Compound & Symmetry & System & Theory & Remark & Result \\
\hline
Cs4CaNi3F12 & R-3m, #166 & at 300 K & r2SCAN+U & - & 3rd-order/2nd-order force ratio in percent for thermal displacements with classical statistics 26; % of heat-carrying phonon scattering from 4ph processes 10; Wigner coherence term as a percentage of total κL 18 \\
MgS & P6_3mc, #186 & at 600 K & r²SCAN & - & 3rd-order/2nd-order force ratio in percent for thermal displacements with classical statistics 30; % of heat-carrying phonon scattering from 4ph processes 21; Wigner coherence term as a percentage of total κL 4 \\
Er2Sn2O7 & Fd-3m, #227 & at 300 K & r²SCAN & - & 3rd-order/2nd-order force ratio in percent for thermal displacements with classical statistics 13; % of heat-carrying phonon scattering from 4ph processes 16; Wigner coherence term as a percentage of total κL 18 \\
ZnSiAsP & I2_12_12_1, #24 & at 600 K & r²SCAN & - & 3rd-order/2nd-order force ratio in percent for thermal displacements with classical statistics 22; % of heat-carrying phonon scattering from 4ph processes 12; Wigner coherence term as a percentage of total κL 2 \\
BaCaMgBi2 & Cmc2_1, #36 & at 600 K & r2SCAN+rVV10 & - & 3rd-order/2nd-order force ratio in percent for thermal displacements with classical statistics 27; % of heat-carrying phonon scattering from 4ph processes 18; Wigner coherence term as a percentage of total κL 11 \\
ζ-Mn2N & Pbcn & at 300 K & r²SCAN & These force constants put the top of the spectrum at 523 cm⁻¹, where frozen waves give 577, so the fit is doubtful & 3rd-order/2nd-order force ratio in percent for thermal displacements with classical statistics 22; % of heat-carrying phonon scattering from 4ph processes 13; Wigner coherence term as a percentage of total κL 1 \\
Cd2SnAs4 & Pnma, #62 & at 300 K & r2SCAN+rVV10 & - & 3rd-order/2nd-order force ratio in percent for thermal displacements with classical statistics 19; % of heat-carrying phonon scattering from 4ph processes 14; Wigner coherence term as a percentage of total κL 5 \\
RbLaO2 & R-3m, #166 & at 600 K & r²SCAN & - & 3rd-order/2nd-order force ratio in percent for thermal displacements with classical statistics 27; % of heat-carrying phonon scattering from 4ph processes 23; Wigner coherence term as a percentage of total κL 12 \\
Ti3O3N2 & Cmc21 & at 300 K & r²SCAN & - & 3rd-order/2nd-order force ratio in percent for thermal displacements with classical statistics 13; % of heat-carrying phonon scattering from 4ph processes 8; Wigner coherence term as a percentage of total κL 9 \\
pyrochlore Nd2Sn2O7 & - & at 300 K & r²SCAN & - & 3rd-order/2nd-order force ratio in percent for thermal displacements with classical statistics 14; % of heat-carrying phonon scattering from 4ph processes 9; Wigner coherence term as a percentage of total κL 7 \\
MnSnTe2 & R-3m, #166 & at 300 K & r2SCAN+rVV10 & - & 3rd-order/2nd-order force ratio in percent for thermal displacements with classical statistics 28; % of heat-carrying phonon scattering from 4ph processes 19; Wigner coherence term as a percentage of total κL 11 \\
Ba2GaBiO & P21/m & at 300 K & r2SCAN+rVV10 & - & 3rd-order/2nd-order force ratio in percent for thermal displacements with classical statistics 22; % of heat-carrying phonon scattering from 4ph processes 8; Wigner coherence term as a percentage of total κL 3 \\
NdMnSbO & P4/nmm, #129 & at 300 K & r²SCAN & - & 3rd-order/2nd-order force ratio in percent for thermal displacements with classical statistics 18; % of heat-carrying phonon scattering from 4ph processes 8; Wigner coherence term as a percentage of total κL 1 \\
In6IrO12 & R-3 & at 600 K & r²SCAN & - & 3rd-order/2nd-order force ratio in percent for thermal displacements with classical statistics 21; % of heat-carrying phonon scattering from 4ph processes 27; Wigner coherence term as a percentage of total κL 35 \\
orthorhombic BaCO3 & Pnma, #62 & at 300 K & r²SCAN & - & 3rd-order/2nd-order force ratio in percent for thermal displacements with classical statistics 14 \\
Ba5TeSe4 & Immm & at 600 K & r2SCAN+rVV10 & - & 3rd-order/2nd-order force ratio in percent for thermal displacements with classical statistics 27; % of heat-carrying phonon scattering from 4ph processes 21; Wigner coherence term as a percentage of total κL 11 \\
orthorhombic NdMnO3 & - & at 600 K & r2SCAN+U & - & 3rd-order/2nd-order force ratio in percent for thermal displacements with classical statistics 21; % of heat-carrying phonon scattering from 4ph processes 8; Wigner coherence term as a percentage of total κL 18 \\
LaCuSe2 & P21/c & at 300 K & r²SCAN & - & 3rd-order/2nd-order force ratio in percent for thermal displacements with classical statistics 21; % of heat-carrying phonon scattering from 4ph processes 17; Wigner coherence term as a percentage of total κL 17 \\
LaInO3 & P2_1/m, #11 & at 600 K & r²SCAN & - & 3rd-order/2nd-order force ratio in percent for thermal displacements with classical statistics 24; % of heat-carrying phonon scattering from 4ph processes 9; Wigner coherence term as a percentage of total κL 14 \\
Y2NiPdO6 & P21/c & at 600 K & r2SCAN+U & - & 3rd-order/2nd-order force ratio in percent for thermal displacements with classical statistics 22; % of heat-carrying phonon scattering from 4ph processes 18; Wigner coherence term as a percentage of total κL 23 \\
MgMnTeO6 & P-31c, #163 & at 600 K & r2SCAN+U & - & 3rd-order/2nd-order force ratio in percent for thermal displacements with classical statistics 17; % of heat-carrying phonon scattering from 4ph processes 7; Wigner coherence term as a percentage of total κL 7 \\
cubic pyrochlore Ca2Ta2O7 & - & at 300 K & r²SCAN & - & 3rd-order/2nd-order force ratio in percent for thermal displacements with classical statistics 15; % of heat-carrying phonon scattering from 4ph processes 17; Wigner coherence term as a percentage of total κL 19 \\
CeHf3O8 & P-1, #2 & at 300 K & r²SCAN & - & 3rd-order/2nd-order force ratio in percent for thermal displacements with classical statistics 13; % of heat-carrying phonon scattering from 4ph processes 7; Wigner coherence term as a percentage of total κL 18 \\
CrHf3Se8 & R-3m & at 300 K & r2SCAN+rVV10 & - & 3rd-order/2nd-order force ratio in percent for thermal displacements with classical statistics 19; % of heat-carrying phonon scattering from 4ph processes 6; Wigner coherence term as a percentage of total κL 2 \\